First-principles data

Compound  Symmetry  System  Functional  Remark  Result
Ba2Au4Zn3In  P-4m2  -  r2SCAN meta-GGA  -  electronic density of states at the Fermi level N(EF) 0.45 per eV per atom
Hf2FeCo2IrAl2  P-4m2  -  r2SCAN meta-GGA  -  ρλ along the worst axis 25.8 ×10⁻¹⁶ Ω m²
thoreaulite (SnTa2O6)  -  O vacancy (VO), site 8f at 0.07 0.08 0.59  HSE06 hybrid DFT  further charges may be stable  (+/2+) thermodynamic transition level above the valence band edge 1.88 eV; (+/2+) thermodynamic transition level below the conduction band edge 1.15 eV; (0/+) thermodynamic transition level above the valence band edge 1.90 eV; (0/+) thermodynamic transition level below the conduction band edge 1.13 eV
CaRuRh2Ga4  R-3m  -  r2SCAN meta-GGA  metallic, and in good metals electrons carry most of the heat  K/G 1.86; longitudinal sound velocity vL 4.79 km/s; shear wave velocity 2.68 km/s; mean acoustic wave velocity 2.98 km/s; θD 347 K; amorphous limit of the lattice thermal conductivity 0.86 W m⁻¹ K⁻¹
Y4NiPt3  Pmm2  -  r2SCAN meta-GGA  -  reflection dip wavelength λ_dip 560 nm; reflectance R(λ_dip) 46 %
MgScZnNi  F-43m  -  PET-OMat-S (machine-learned potential)  -  softest optical mode frequency at q = 0 (negative if unstable) 94.75 cm⁻¹
Ta3In  P4/mmm  -1.2% biaxial strain in the (100) plane  rev-vdW-DF2  -  softest optical mode frequency at q = 0 (negative if unstable) 107.2 cm⁻¹
VNiRhIr  Pmmm  -  r2SCAN meta-GGA  -  magnitude of the spin contribution to the vanadium magnetic moment in the presence of SOC 0.35 μB; magnitude of the spin contribution to the nickel magnetic moment in the presence of SOC 0.50 μB; magnitude of the spin contribution to the rhodium magnetic moment in the presence of SOC 0.30 μB; magnitude of the spin contribution to the iridium magnetic moment in the presence of SOC 0.23 μB; net spin moment with SOC 0.59 μB per formula unit
Ba2ScTeO6  Fm-3m  -  r2SCAN meta-GGA  -  unscreened plasma energy of the conduction electrons 2.42 eV; ħω of the lowest plasmon 1.11 eV; onset of interband transitions 3.23 eV; photon-energy span of the clear window above the plasmon 2.12 eV; total solar absorptance of an opaque surface 79 %; daylight transmittance of a 10 nm film 97 %
3C-silicon carbide  -  vacancy–vacancy complex (VC–VC)  HSE06 hybrid DFT  -  (0/+) thermodynamic transition level above the valence band edge 1.81 eV; (0/+) thermodynamic transition level below the conduction band edge 0.42 eV
CaCl2(100) (Pnnm)/BaTe2(112) (I4/mcm) interface  -  -  r2SCAN+rVV10  -  work of separation 0.60 J/m^2; minimum atom–atom distance between film and substrate 2.95 Å; interface dipole 1.81 eV
Ba4PdP2  I-42d  at 300 K  r2SCAN+rVV10  -  lattice contribution to the thermal conductivity along a within one grain of size 100 nm 0.92 W m⁻¹ K⁻¹; b-axis lattice thermal conductivity of a single 100 nm grain 0.92 W m⁻¹ K⁻¹; κL along c in a single 100 nm grain 1.1 W m⁻¹ K⁻¹
BaCu2CrS4  I222  -  r2SCAN meta-GGA  -  NN Cu–S separation 2.17 Å; NN Cr–S separation 2.21 Å; NN Ba–S separation 3.27 Å
Pa5PuN6  C2/m  -  r2SCAN meta-GGA  -  Fermi-level density of states g(EF) in the presence of SOC 0.60 per eV per atom
T-YTaO4  I41/a  holes  r2SCAN + SOC  -  maximum power factor divided by relaxation time at room temperature 23 ×10¹⁰ W/(m K² s); maximum power factor divided by relaxation time at 600 K 36 ×10¹⁰ W/(m K² s); maximum power factor divided by relaxation time at 900 K 37 ×10¹⁰ W/(m K² s)
RaPb3O4  P-62c  -  HSE06 hybrid DFT  -  computed E_gap 2.90 eV
Rb3CaMn2F9  P-3m1  -  r2SCAN+U  -  average atomic basin volume of rubidium from Bader analysis 24.2 Å³; average atomic basin volume of calcium from Bader analysis 11.2 Å³; average atomic basin volume of manganese from Bader analysis 9.8 Å³; average atomic basin volume of fluorine from Bader analysis 15.2 Å³
NiAu3  I4/mmm  -  r2SCAN meta-GGA  -  R at λ = 450 nm 59 %; R at λ = 550 nm 61 %; R at λ = 633 nm 62 %; R at λ = 650 nm 63 %
Na2Ba2UO2S4  P-1  N dopant on an O site (NO), in the growth that favours it most  r2SCAN with HSE06 band edges  further charges may be stable  E_form at the VBM (q = 0) 2.56 eV; E_form at the VBM (q = -1) 3.43 eV
HfTi4Mn  C2/m  -  r2SCAN meta-GGA  -  net magnetic moment μ 0.00 μB per atom
CoSi2(110) (Fm-3m)/RuO2(110) (P4_2/mnm) interface  -  -  r2SCAN+rVV10  -  work of separation 2.86 J/m^2; minimum atom–atom distance between film and substrate 1.72 Å; contact potential difference -0.39 eV
NiPd2As2  Ibam  -  r2SCAN meta-GGA  -  As 4p electron count per atom (filled states) 3.5; normalized first moment of the occupied As 4p projected density of states about EF -4.17 eV
Sc2N  R-3m  -  r2SCAN, with independent particles  -  film extinction coefficient at 365 nm 1.26; film refractive index at 365 nm 1.99
Ba3SrGa3  P63/mmc  -  r2SCAN meta-GGA  -  shear modulus of elasticity 12.2 GPa; Young's modulus E 31.1 GPa; Poisson coefficient 0.27; crystallographic density Dx 4.84 g/cm3; bulk modulus of elasticity 22.6 GPa; universal elastic anisotropy index 0.96